Simulation summary

At the PET-OMAD-S (machine-learned potential) level, Cd2Hg2Zn4SeS7 in Pm shows an E$_f$ of -0.58 eV atom⁻¹.
According to r2SCAN+U, NaMo$_2$O$_4$ in C2/c (remark: not an altermagnet, but too close in energy to one to be ranked) has a current spin polarization along the optimal direction of 0.00 %, a largest altermagnetic splitting between spin-up and spin-down bands of 0.00 eV and an average altermagnetic spin splitting of 0.000 eV.
At the r2SCAN+rVV10 level, a-Ge–Te–Se (27 at.% Ge, 38 at.% Te and 35 at.% Se) (remark: a learned potential made the glass) shows a harmonic phonon specific heat at 500 K of 0.256 J g⁻¹ K⁻¹ and a harmonic phonon specific heat at 600 K of 0.258 J g⁻¹ K⁻¹.
According to r2SCAN meta-GGA, Ti$_6$VO$_{12}$ in R$\bar{3}$ has a density ρ of 4.64 g/cm3, an E$_{hull}$ (compound itself excluded from the hull) of 41 meV atom⁻¹, an energy of cohesion of 6.68 eV atom⁻¹ and a DOS at the Fermi level of 0.37 per eV per atom.
At the r2SCAN meta-GGA level, HfNi$_5$Ge in P4/mmm shows an interband imaginary permittivity ε″ at 3 eV of 15 and an interband imaginary permittivity ε″ at 5 eV of 11.
At the DFT (PBEsol) level, Cu$_3$Ga in Fm$\bar{3}$m shows a lowest Γ-point phonon frequency excluding acoustic modes (imaginary reported as negative) of 156.6 1/cm.
According to GFN1-xTB (tight binding), Ge2Sn5Si in Cmm2 (+1.5% biaxial strain in the (001) plane) (remark: doubtful: it relaxed to a cell whose proportions differ from the given one's by over 8%) has a strain energy of 2.264 meV atom⁻¹ and a mean biaxial stress (tension positive) of 0.664 GPa.
According to r2SCAN meta-GGA, the $\mathrm{Cl_{O}}$ defect (1-fold site) in a sheet of CuSO$_4$ (1 in every 16 substituted) (remark: not the ground state) has a substitutional energy of 1.10 eV.
At the r2SCAN meta-GGA level, Ba$_3$ZnSi$_2$ in P2$_1$/c shows an ε(0) of 23.1.
At the r2SCAN+rVV10 level, Pmmn CuTe(001) on Pmn21 Cu2HgSiSe4(010) shows a shortest nearest-neighbour distance across the interface of 3.76 Å and an interface dipole (ID) of -0.07 eV.
At the HSE06 hybrid DFT level, AgZnNi$_2$F$_8$ in C2/m shows a maximum magnitude of the atomic-sphere moment μ(Ni) of 1.74 μ_B and a maximum magnitude of the atomic-sphere moment μ(Ag) of 0.63 μ_B.
According to r2SCAN meta-GGA, ordered Ni$_2$Ga$_{0.5}$Al$_{0.5}$ in C2/m has a d$_{NN}$(Ni–Al) of 2.47 Å and a d$_{NN}$(Ni–Ga) of 2.47 Å.